Within r2SCAN meta-GGA, Ta4MnS8 in P63/mmc is found to have a shear modulus of 51.5 GPa, a Young modulus of 125 GPa, a Poisson ratio of 0.21, a density of 7.08 g/cm³, an inverse volume compressibility of 62.9 GPa and an AU of 1.3.